Simulation summary

[DFT-r2SCAN] NdCuIn (P-62m): dip position in the reflection spectrum = 440 nm, reflectance at the dip = 46 %
[DFT-r2SCAN] ZnMg₃Ba₂ (R3̄m): dip position in the reflection spectrum = 440 nm, reflectance at the dip = 49 %
[DFT-r2SCAN] Zn₃IrCa₂Ge₄ (P4̄m2): dip position in the reflection spectrum = 530 nm, reflectance at the dip = 48 %
[DFT-r2SCAN] Nb₂TaO₆ (P4₂/mnm): dip position in the reflection spectrum = 440 nm, reflectance at the dip = 9 %